* tetragonal LaNi2Si3 (I4/mmm, No. 139): r²SCAN energy above hull 100 meV/atom, cohesive energy 5.16 eV/atom, states at Fermi level 0.51 per eV per atom, unenhanced Sommerfeld coefficient 7.20 mJ/(mol K²), density 5.77 g/cm³
* Mn2Ni5Pt (Pbam): r²SCAN energy above hull 18 meV/atom, cohesive energy 4.70 eV/atom, states at Fermi level 0.43 per eV per atom, unenhanced Sommerfeld coefficient 8.00 mJ/(mol K²), density 10.45 g/cm³, formation energy with spin-orbit coupling -0.271 eV/atom
* VWCr2 (Fm-3m): r²SCAN energy above hull 91 meV/atom, cohesive energy 4.85 eV/atom, states at Fermi level 0.51 per eV per atom, unenhanced Sommerfeld coefficient 4.80 mJ/(mol K²), density 10.68 g/cm³, formation energy with spin-orbit coupling 0.056 eV/atom
* rhombohedral MnPdTe6 (R-3, No. 148): r²SCAN+rVV10 energy above hull 124 meV/atom, cohesive energy 3.03 eV/atom, states at Fermi level 0.46 per eV per atom, unenhanced Sommerfeld coefficient 8.72 mJ/(mol K²), density 7.49 g/cm³, formation energy with spin-orbit coupling -0.163 eV/atom